GFN1-xTB (tight binding) gives Ga2AlP3 (space group I-4m2) a unit cell volume (12 atoms) of 265.3 Å³ and a volume per atom of 22.10 Å³.
rev-vdW-DF2 predicts that In2AlGaO6 (space group Cm) has a unit cell volume (20 atoms) of 251.1 Å³.
DFT-PBEsol gives CsNa2H3 (space group Immm) a unit cell volume (12 atoms) of 229.0 Å³ and a volume per atom of 19.09 Å³.
SOGGA gives YRuIrGa2 (space group I-4m2) a unit cell volume (10 atoms) of 173.3 Å³ and a volume per atom of 17.33 Å³.